Calculated properties

Task: estimate the r2SCAN result for Li2AgBi (F-43m).
Answer: nearest neighbours (Li–Ag) 2.94 Å, nearest neighbours (Li–Bi) 2.94 Å and nearest neighbours (Li–Li) 2.94 Å

Q: What does r²SCAN+rVV10 give for CdInI3 (C2/m)?
A: The nearest neighbours (Cd–I) is 2.75 Å and the nearest neighbours (In–I) is 3.31 Å.

Q: What does r²SCAN+rVV10 give for TaMoS4 (Pm)?
A: The nearest neighbours (Mo–S) is 2.42 Å and the nearest neighbours (Ta–S) is 2.44 Å.

Q: What does r2SCAN give for Sc2ZrAl3 (Imma)?
A: The nearest neighbours (Zr–Al) is 2.98 Å and the nearest neighbours (Sc–Al) is 2.99 Å.

Task: estimate the r2SCAN result for D023-ZrGa3 (I4/mmm).
Answer: nearest neighbours (Ga–Ga) 2.79 Å and nearest neighbours (Zr–Ga) 2.80 Å

Task: estimate the r2SCAN result for Ti5Ru4Al (P4/mmm).
Answer: nearest neighbours (Ti–Ru) 2.62 Å and nearest neighbours (Ti–Al) 2.75 Å

Task: estimate the r2SCAN result for Ru2ZrGa (Fm-3m).
Answer: nearest neighbours (Ru–Ga) 2.71 Å and nearest neighbours (Ru–Zr) 2.71 Å

Task: estimate the r2SCAN result for Fe2Rh3Pd3 (Pmmm).
Answer: nearest neighbours (Fe–Rh) 2.67 Å, nearest neighbours (Pd–Pd) 2.69 Å and nearest neighbours (Rh–Pd) 2.69 Å

Q: What does r2SCAN give for Fe6Ge5 (C2/m)?
A: The nearest neighbours (Fe–Fe) is 2.34 Å and the nearest neighbours (Fe–Ge) is 2.41 Å.

Q: What does r2SCAN give for RbAgF3 (I4/mcm)?
A: The nearest neighbours (Ag–F) is 2.11 Å and the nearest neighbours (Rb–F) is 3.08 Å.

Q: What does r²SCAN+U+rVV10 give for Ag3MoI2Br6 (C2/m)?
A: The nearest neighbours (Mo–Br) is 2.59 Å and the nearest neighbours (Ag–I) is 2.78 Å.

Task: estimate the r2SCAN result for Si.
Answer: nearest neighbours (Si–Si) 2.36 Å

Q: What does r2SCAN give for Sr2ZnIn2 (Amm2)?
A: The nearest neighbours (Zn–In) is 2.77 Å, the nearest neighbours (Sr–In) is 3.37 Å and the nearest neighbours (Sr–Zn) is 3.39 Å.

Task: estimate the r²SCAN+rVV10 result for Tl3Y2PuSe6 (C2/m).
Answer: nearest neighbours (Y–Se) 2.87 Å, nearest neighbours (Pu–Se) 2.92 Å and nearest neighbours (Tl–Se) 3.27 Å

Q: What does r²SCAN+rVV10 give for Sr3PoSe2 (P-3m1)?
A: The nearest neighbours (Sr–Se) is 3.15 Å and the nearest neighbours (Sr–Po) is 3.34 Å.

Task: estimate the r2SCAN result for Sr2Cu4GaSn3 (P-4m2).
Answer: nearest neighbours (Cu–Ga) 2.61 Å, nearest neighbours (Cu–Sn) 2.61 Å and nearest neighbours (Sr–Sn) 3.40 Å